We ran PET-OMat-S (machine-learned potential) on Ga2AlN3 (C222_1, orthorhombic) and found that its mean lattice thermal conductivity at 300 K is 84.33 W/(m K) and its mean lattice thermal conductivity at 300 K with a single isotope of each element is 89.29 W/(m K). When Ni12ZnGe3 (P4/mmm, tetragonal) is calculated with r2SCAN + SOC, the magnetic anisotropy constant is -0.074 MJ/m³, the magnetic anisotropy energy is -0.016 meV per magnetic atom and the spin magnetisation is 0.17 T.